DFT results

## Au3La3Si2 (space group Cmcm, #63)
r²SCAN results
interband ε2 (0.5 eV): 39
interband ε2 (0.75 eV): 34
interband ε2 (1 eV): 31
interband ε2 (1.25 eV): 28
interband ε2 (1.5 eV): 24
interband ε2 (2 eV): 17

## LaSr2BaSe4 (space group P2/m, #10)
r2SCAN+rVV10 results
interband ε2 (0.5 eV): 0.25
interband ε2 (0.75 eV): 1.5
interband ε2 (1 eV): 0.73
interband ε2 (1.25 eV): 1.2
interband ε2 (1.5 eV): 1.2
interband ε2 (2 eV): 0.47

## La4AsTeSe2 (space group P2/m)
r2SCAN+rVV10 results
interband ε2 (3 eV): 3.9
interband ε2 (5 eV): 8.5

## Sn4TeSe4 (space group I4/m, #87)
r2SCAN+rVV10 results
interband ε2 (3 eV): 15
interband ε2 (5 eV): 5.6

## AuCoCa2N (space group P4/mmm, #123)
r²SCAN results
interband ε2 (3 eV): 7.8
interband ε2 (5 eV): 4.8

## PdNiSc4 (space group F-43m, #216)
r²SCAN results
interband ε2 (3 eV): 10
interband ε2 (5 eV): 5.5

## Ca8N (space group Fm-3m, #225)
r²SCAN results
interband ε2 (0.5 eV): 76
interband ε2 (0.75 eV): 46
interband ε2 (1 eV): 15
interband ε2 (1.25 eV): 8.8
interband ε2 (1.5 eV): 8.2
interband ε2 (2 eV): 4.3

## ScTi2Mo (space group P4/mmm)
r²SCAN results
interband ε2 (0.5 eV): 66
interband ε2 (0.75 eV): 44
interband ε2 (1 eV): 34
interband ε2 (1.25 eV): 25
interband ε2 (1.5 eV): 22
interband ε2 (2 eV): 22

## IrNiGe2 (space group Pmc2_1, #26)
r²SCAN results
interband ε2 (3 eV): 17
interband ε2 (5 eV): 12

## BeZrSi (space group P6_3/mmc, #194)
r²SCAN results
interband ε2 (3 eV): 15
interband ε2 (5 eV): 11

## Ru2YCaSi2 (space group P4mm, #99)
r²SCAN results
interband ε2 (3 eV): 8.9
interband ε2 (5 eV): 8.1

## Sn3Pd4CaSr2 (space group P-4m2, #115)
r²SCAN results
interband ε2 (3 eV): 8.2
interband ε2 (5 eV): 5.0

## Pt2SrBa2 (space group C2/m, #12)
r²SCAN results
interband ε2 (3 eV): 9.0
interband ε2 (5 eV): 4.6

## Sr3Au4 (space group Immm)
r²SCAN results
interband ε2 (0.5 eV): 29
interband ε2 (0.75 eV): 15
interband ε2 (1 eV): 12
interband ε2 (1.25 eV): 14
interband ε2 (1.5 eV): 13
interband ε2 (2 eV): 12

## EuCsS2 (space group R-3m, #166)
r2SCAN+rVV10 results
interband ε2 (0.5 eV): 2.5
interband ε2 (0.75 eV): 2.6
interband ε2 (1 eV): 2.4
interband ε2 (1.25 eV): 1.9
interband ε2 (1.5 eV): 1.7
interband ε2 (2 eV): 1.6

## Al3RhCa2 (space group P6_3/mmc, #194)
r²SCAN results
interband ε2 (3 eV): 9.0
interband ε2 (5 eV): 5.4

## MgHfPtCu (space group F-43m)
r²SCAN results
interband ε2 (3 eV): 9.3
interband ε2 (5 eV): 10

## PdTiHf (space group I4mm, #107)
r²SCAN results
interband ε2 (3 eV): 13
interband ε2 (5 eV): 10

## Li3Pd3Al2 (space group R3m)
r²SCAN results
interband ε2 (3 eV): 5.0
interband ε2 (5 eV): 4.9

## Ag3BO3 (space group R32, #155)
r²SCAN results
interband ε2 (3 eV): 2.6
interband ε2 (5 eV): 2.7

## In3Hf5 (space group P4/mmm, #123)
r²SCAN results
interband ε2 (3 eV): 18
interband ε2 (5 eV): 12

## Sn4TeSe3 (space group Pm)
r2SCAN+rVV10 results
interband ε2 (0.5 eV): 12
interband ε2 (0.75 eV): 13
interband ε2 (1 eV): 20
interband ε2 (1.25 eV): 26
interband ε2 (1.5 eV): 32
interband ε2 (2 eV): 48

## Zn5IrMg6 (space group P2/m, #10)
r²SCAN results
interband ε2 (0.5 eV): 139
interband ε2 (0.75 eV): 87
interband ε2 (1 eV): 60
interband ε2 (1.25 eV): 48
interband ε2 (1.5 eV): 37
interband ε2 (2 eV): 21

## Y4MgZn3 (space group Pmmm)
r²SCAN results
interband ε2 (0.5 eV): 19
interband ε2 (0.75 eV): 16
interband ε2 (1 eV): 15
interband ε2 (1.25 eV): 17
interband ε2 (1.5 eV): 20
interband ε2 (2 eV): 18